DFT results

PtAu₂Al₆ (space group Immm) / r²SCAN / reflectance (450 nm) 14 % / reflectance (550 nm) 78 % / reflectance (633 nm) 88 % / reflectance (650 nm) 89 %
PrRuSi (space group P4/nmm) / r²SCAN / colour CIELAB (L*) 74 / colour CIELAB (a*) -5 / colour CIELAB (b*) 1 / colour CIELAB (C*) 5
Zn₄O(AsO₄)₂ (space group P2₁/c), nitrogen-for-oxygen substitution, 4e site (0.28, 0.18, 0.15) / r²SCAN with HSE06 band edges / unpaired electrons (charge +1) 2 / unpaired electrons (charge 0) 1 / unpaired electrons (charge -1) 0.00
Sr₃P₂ (tristrontium diphosphide) (space group C2/m) / PBEsol / volume 31.5 Å³/atom
Tb₃Au₃Ga₈ (space group Immm) / r²SCAN / volume 18.7 Å³/atom
Ti₅NiSb₂ (space group I4/mcm) / PBEsol / density 6.74 g/cm³ / energy above competing phases 10 meV/atom / states at Fermi level 1.46 per eV per atom
amorphous In64Sn31Zn5 oxide / r²SCAN (remark: a learned potential made the glass) / static dielectric constant 18.770
MgPo (magnesium polonide) (space group F4̄3m) / r²SCAN+rVV10 / net moment 0.00 μB/atom
Na₃AgH₄ (space group Pmn2₁) / r²SCAN / energy above hull 42 meV/atom / cohesive energy 2.10 eV/atom / density 2.52 g/cm³
NaNb₆Se₈ (space group P3̄) / r²SCAN+DMFT at 600 K with a fixed double counting / magnetic ions' share of the states at the poorer edge of the gap by DMFT, taken as 0 if there is no gap or a wide band sets it 0.00 %
C₈H₁₈Cl₃FeN₂O₆ (space group C2) / HSE06 / sizes of the largest moments within atomic spheres (Fe) 4.04 μB / sizes of the largest moments within atomic spheres (Cl) 0.12 μB
Ti₂IrGa₃ (space group P6₃/mmc) / r²SCAN / largest atomic moment 0.78 μB / magnetisation 0.25 T / size of the spin polarisation at Fermi level 55 % / lead of parallel spins over the best other order 18 meV per magnetic atom